[DFT (r2SCAN)] amorphous SiO2/largely crystalline HfO2 with an oxide layer of 50% Ga and 50% Sc, at 3.6×10¹⁴ cations/cm² (remark: a learned potential made the glass; this method failed its lab check): threshold shift = -0.055 V, added thickness = 1.065 Å, energy per cation from its crystalline oxide = 0.360 eV
[DFT (r2SCAN)] amorphous SiO2/largely crystalline HfO2 with a layer of Pm-W oxide containing 75% Pm and 25% W (remark: a learned potential made the glass): threshold shift = -0.418 V, added thickness = 3.039 Å, energy per cation from its crystalline oxide = -0.319 eV